DFT results

formula & space group & method & remark & result \\
\hline
NbWHfC$_{3}$ & P3m1, trigonal & PBEsol & - & volume of the conventional unit cell 66.44 Å³; number of formula units Z 1; volume per atom 11.07 Å³ \\
GeSSe & P3m1, No. 156 & PET-OMat-S+D3(BJ) (machine-learned potential) & - & volume of the conventional unit cell 63.58 Å³; number of formula units Z 1 \\
AlGa$_3$Sb$_4$ & P$\bar{4}$3m, No. 215 & PET-MAD-S 1.6 (machine-learned potential) & - & volume of the conventional unit cell 232.7 Å³; number of formula units Z 1 \\
CaFH & F$\bar{4}$3m, No. 216 & r2SCAN & - & volume of the conventional unit cell (12 atoms) 160.6 Å³ \\
BiO$_{64}$Zr$_{31}$ & Cm, No. 8 & r2SCAN & - & volume of the conventional unit cell (384 atoms) 4370 Å³ \\
B2 PtAl & Pm-3m & PBE & - & volume of the conventional unit cell 29.49 Å³; number of formula units Z 1 \\
SrLaIr4 & F-43m & PBEsol+U & - & volume of the conventional unit cell 447.0 Å³; number of formula units Z 4 \\
Sn4GeTe4Se & R3m & r2SCAN+rVV10 & - & volume of the conventional unit cell (hexagonal axes) 903.6 Å³; number of formula units Z 3; volume per atom 30.12 Å³ \\
LiMgNaS$_2$ & P3m1, No. 156 & PBEsol+D3(BJ) & - & volume of the conventional unit cell 91.64 Å³; number of formula units Z 1 \\
In$_2$Te$_4$Zn & I$\bar{4}$, No. 82 & HSE06 & - & volume of the conventional unit cell 481.7 Å³; number of atoms in the cell 14 \\
CuFe$_2$NaSSe$_3$ & P1, No. 1 & r2SCAN & - & volume of the conventional unit cell 191.7 Å³; number of atoms in the cell 8 \\
BiBrCd$_4$STe & I$\bar{4}$m2, No. 119 & rev-vdW-DF2 & - & volume of the conventional unit cell (Z = 2) 431.9 Å³ \\
CSiW$_2$ & P$\bar{6}$m2, No. 187 & PET-MAD-S 1.6 (machine-learned potential) & - & volume of the conventional unit cell 50.00 Å³; number of formula units Z 1 \\
AsSSc$_4$SeTe & P2/m, No. 10 & r2SCAN & - & volume of the conventional unit cell 167.3 Å³; number of atoms in the cell 8 \\
Br$_8$Co$_2$CsPu & R$\bar{3}$, No. 148 & r2SCAN+U & - & volume of the conventional unit cell (hexagonal axes) 1240 Å³; number of formula units Z 3 \\
Cu$_2$GeO$_2$ & C2/c, No. 15 & PBEsol & - & volume of the conventional unit cell 246.0 Å³; number of atoms in the cell 20; volume per atom 12.30 Å³ \\
O$_4$PbSi & Cmmm, No. 65 & r2SCAN & - & volume of the conventional unit cell (Z = 2) 128.5 Å³; volume per atom 10.71 Å³ \\
CaO$_2$V & C2/m, No. 12 & r2SCAN+U & - & volume of the conventional unit cell (24 atoms) 281.0 Å³; volume per atom 11.71 Å³ \\
B$_2$PdW$_2$ & Immm, No. 71 & PET-OMat-S (machine-learned potential) & - & volume of the conventional unit cell 115.1 Å³; number of formula units Z 2 \\
W2S3Se & P3m1 & LDA & - & volume of the conventional unit cell 106.2 Å³; number of formula units Z 1 \\
CdOZr$_3$ & Cmcm, No. 63 & r2SCAN & - & volume of the conventional unit cell 364.5 Å³; number of atoms in the cell 20 \\
AlAs$_2$In$_2$P & P3m1, No. 156 & PBEsol & - & volume of the conventional unit cell 305.2 Å³; number of atoms in the cell 12; volume per atom 25.43 Å³ \\
AlGaPtRu & F$\bar{4}$3m, No. 216 & HISS & - & volume of the conventional unit cell 215.8 Å³; number of atoms in the cell 16 \\
Al$_2$NiTa & I$\bar{4}$m2, No. 119 & LDA & - & volume of the conventional unit cell 111.8 Å³; number of atoms in the cell 8 \\
SeO2 & P42/mbc & HSE06+D3(BJ) & - & volume of the conventional unit cell (Z = 8) 344.9 Å³; volume per atom 14.37 Å³ \\
B$_2$O$_6$SiZn & R$\bar{3}$, No. 148 & r2SCAN & - & volume of the conventional unit cell (hexagonal axes, Z = 3) 246.7 Å³; volume per atom 8.224 Å³ \\
YIn2AlN4 & I4/mmm & MACE-MPA-0 (machine-learned potential) & - & volume of the conventional unit cell (Z = 2) 199.9 Å³ \\
B20 FeGe & P213 & BEEF-vdW & - & volume of the conventional unit cell (8 atoms) 102.9 Å³; volume per atom 12.86 Å³ \\
NiPdPt$_8$ & P4/m, No. 83 & HSEsol & doubtful & volume of the conventional unit cell (Z = 1) 145.7 Å³ \\
At$_4$BeIn$_2$ & P2$_1$, No. 4 & r2SCAN+rVV10 & - & volume of the conventional unit cell 542.8 Å³; number of formula units Z 2 \\
SeV & Cmcm, No. 63 & PBEsol & - & volume of the conventional unit cell (8 atoms) 134.3 Å³; volume per atom 16.79 Å³ \\
GaIn$_2$P$_3$ & Imm2, No. 44 & MACE-MPA-0 (machine-learned potential) & - & volume of the conventional unit cell 296.8 Å³; number of atoms in the cell 12 \\